First-principles data

RbLiAg2Br4 (space group I222) was studied in r2SCAN+rVV10, where its calculated band gap equals 1.75 eV.
Within r2SCAN, LiNbO2F2 (space group P21/c) is found to have a mean electron effective mass of 5.10 electron masses.
The (11-20) surface plane of Sc4IrCoNi2 (space group R-3m) (4.4 Å film) was studied in MACE-MPA-0 (machine-learned potential), where its surface energy equals 1.24 J/m².
Al on the Ge site in a sheet of germanium monoxide (25% Al) was studied in HISS (remark: doubtful), where its ionization potential equals 4.52 eV.
Within r2SCAN, Zr4C2Se (space group R-3m) is found to have a nearest neighbours (Zr–C) of 2.30 Å and a nearest neighbours (Zr–Se) of 2.80 Å.
Within r2SCAN+rVV10, I4/mcm Hf2Si(001) on F-43m AlP(110) (remark: this method failed a lab check: work of separation) is found to have a work of separation of 2.71 J/m².
Within r2SCAN, Rb2ThSi3O9 (space group P63/m) is found to have a highest phonon frequency of 1121 cm-1, a mean phonon frequency of 417 cm-1, a Debye temperature of the mean phonon frequency of 801 K, a widest phonon gap of 155 cm-1, a zero point energy of 77.6 meV/atom and an isochoric specific heat at 298 K of 0.418 J/(g K).
Within r2SCAN shifted to the HSE06 gap, LiTa3O8 (space group P21/c) is found to have a refractive index at 589 nm (at 36° from a) of 2.12, a refractive index at 589 nm (at 19° from c) of 2.18 and a refractive index at 589 nm (along b) of 2.19.
HfMnGe (space group I4/mmm) was studied in r2SCAN, where its interband ε2 (3 eV) equals 15 and its interband ε2 (5 eV) equals 10.
HgCdTe2 (space group P-4m2) was studied in r2SCAN+rVV10 with HSE06 band edges, where its p type limit above valence band equals -0.20 eV and its n type limit below conduction band equals -0.31 eV.
Within r2SCAN+DMFT at 600 K with J = 0.7 eV and a fixed double counting, Co3Ge (space group Fm-3m) (j: 0.7, double counting: fixed, bands: r2scan, kelvin: 600) is found to have a magnetic ions' share of the states at the poorer edge of the gap by DMFT, taken as 0 if there is no gap or a wide band sets it of 0.00 %.
Within r2SCAN, W on the Nb site in HfNb2C3 (space group P-3m1) (1 in 8) is found to have a lattice constant a of 3.201 Å, a lattice constant c of 7.805 Å, a mean distance from the doped site to its 6 nearest neighbours of 2.226 Å and a change in volume per atom of -0.769 %.
Within GAM, Cs2MgZnTl2F8 (space group Amm2) is found to have a volume of 19.2 Å³ per atom.
Ag2CoV2Te6 (space group C2/m) was studied in r2SCAN+rVV10, where its net magnetic moment equals 0.36 μB per atom.
Within HSE06 with spin–orbit coupling, electrons in Ag2Te4O11 (space group P-1) is found to have a highest power factor over relaxation time (300 K) of 9.4 ×10¹⁰ W/(m K² s), a highest power factor over relaxation time (600 K) of 15 ×10¹⁰ W/(m K² s) and a highest power factor over relaxation time (900 K) of 16 ×10¹⁰ W/(m K² s).
Within r2SCAN, ordered NiIn0.2Al0.8 (space group P4/mmm) is found to have a states at the Fermi level per eV per atom of its element (Ni 3d) of 0.50, a states at the Fermi level per eV per atom of its element (In 5s) of 0.053, a states at the Fermi level per eV per atom of its element (In 5p) of 0.25 and a states at the Fermi level per eV per atom of its element (Al 3p) of 0.25.